First-principles data

formula, space group, system, method, (110) surface energy (lowest-energy termination) [J m⁻²]
CaRhGe3, Pm-3n, face: (1 1 0), r2SCAN, 0.75